Simulation summary

r2SCAN meta-GGA gives Ba2N2F in C2/c a rms displacement along one axis at 298 K (Ba) of 0.105 Å, a rms displacement along one axis at 298 K (N) of 0.107 Å and a rms displacement along one axis at 298 K (F) of 0.145 Å.
r2SCAN+U predicts that ClMn₂O₄P in Pna2₁, #33 has a rms displacement along one axis at 298 K (Mn) of 0.099 Å, a rms displacement along one axis at 298 K (P) of 0.081 Å, a rms displacement along one axis at 298 K (O) of 0.108 Å and a rms displacement along one axis at 298 K (Cl) of 0.126 Å.
r2SCAN meta-GGA predicts that IrO₁₂Sr₄Ti₃ in P4/m, #83 has a rms displacement along one axis at 298 K (Sr) of 0.081 Å, a rms displacement along one axis at 298 K (Ti) of 0.062 Å, a rms displacement along one axis at 298 K (Ir) of 0.045 Å and a rms displacement along one axis at 298 K (O) of 0.087 Å.
r2SCAN+rVV10 gives AlBiCdTe in R3m, #160 a rms displacement along one axis at 298 K (Cd) of 0.154 Å, a rms displacement along one axis at 298 K (Al) of 0.126 Å, a rms displacement along one axis at 298 K (Bi) of 0.120 Å and a rms displacement along one axis at 298 K (Te) of 0.128 Å.
r2SCAN meta-GGA gives pyrochlore In₂Ir₂O₇ a rms displacement along one axis at 298 K (In) of 0.077 Å, a rms displacement along one axis at 298 K (Ir) of 0.051 Å and a rms displacement along one axis at 298 K (O) of 0.089 Å.
r2SCAN meta-GGA gives Ag₅Ba₂S₆Y in C2/m, #12 a rms displacement along one axis at 298 K (Ag) of 0.149 Å, a rms displacement along one axis at 298 K (Ba) of 0.104 Å, a rms displacement along one axis at 298 K (Y) of 0.093 Å and a rms displacement along one axis at 298 K (S) of 0.104 Å.
r2SCAN meta-GGA gives KLiSe in P4/nmm, #129 a rms displacement along one axis at 298 K (K) of 0.139 Å, a rms displacement along one axis at 298 K (Li) of 0.139 Å and a rms displacement along one axis at 298 K (Se) of 0.112 Å.
r2SCAN meta-GGA gives C49-Si₂Ti a rms displacement along one axis at 298 K (Ti) of 0.056 Å and a rms displacement along one axis at 298 K (Si) of 0.067 Å.
r2SCAN+rVV10 gives BK₃P₂ in C2/c, #15 a rms displacement along one axis at 298 K (K) of 0.169 Å, a rms displacement along one axis at 298 K (B) of 0.131 Å and a rms displacement along one axis at 298 K (P) of 0.155 Å.
r2SCAN+rVV10 predicts that RhS₈Sb₃ in R3̄m, #166 has a rms displacement along one axis at 298 K (Rh) of 0.091 Å, a rms displacement along one axis at 298 K (Sb) of 0.105 Å and a rms displacement along one axis at 298 K (S) of 0.114 Å.
r2SCAN+rVV10 predicts that CsNaPH in P3m1 has a rms displacement along one axis at 298 K (Cs) of 0.162 Å, a rms displacement along one axis at 298 K (Na) of 0.166 Å, a rms displacement along one axis at 298 K (P) of 0.147 Å and a rms displacement along one axis at 298 K (H) of 0.244 Å.
r2SCAN meta-GGA gives Co3Al3Si4 in Im-3m a rms displacement along one axis at 298 K (Co) of 0.060 Å, a rms displacement along one axis at 298 K (Al) of 0.089 Å and a rms displacement along one axis at 298 K (Si) of 0.073 Å.
r2SCAN meta-GGA gives Sc₂Se₃ in Fddd, #70 a rms displacement along one axis at 298 K (Sc) of 0.093 Å and a rms displacement along one axis at 298 K (Se) of 0.089 Å.
r2SCAN+U predicts that LiCaCrF6 in P-31c has a rms displacement along one axis at 298 K (Li) of 0.122 Å, a rms displacement along one axis at 298 K (Ca) of 0.089 Å, a rms displacement along one axis at 298 K (Cr) of 0.081 Å and a rms displacement along one axis at 298 K (F) of 0.112 Å.
r2SCAN meta-GGA gives BiO₄Y in P2₁/c, #14 a rms displacement along one axis at 298 K (Y) of 0.071 Å, a rms displacement along one axis at 298 K (Bi) of 0.060 Å and a rms displacement along one axis at 298 K (O) of 0.087 Å.
r2SCAN meta-GGA predicts that B2SeS2 in I41md has a rms displacement along one axis at 298 K (B) of 0.076 Å, a rms displacement along one axis at 298 K (Se) of 0.086 Å and a rms displacement along one axis at 298 K (S) of 0.070 Å.